compound  symmetry  functional  vibrational entropy S_vib at T = 50 K [J/(mol K)]  vibrational entropy S_vib at T = 100 K [J/(mol K)]  vibrational entropy S_vib at T = 200 K [J/(mol K)]  vibrational entropy S_vib at T = 298 K [J/(mol K)]  vibrational entropy S_vib at T = 600 K [J/(mol K)]  vibrational entropy S_vib at T = 1000 K [J/(mol K)]
LaCuSeS  P2_1/c  r²SCAN  19.2  55.6  111.6  148.4  216.0  266.8